Calculated properties

monoclinic BaPt2GeBi in P2_1/m, #11, (010)-oriented surface, 4.7 Å film / r²SCAN / work function 2.78 eV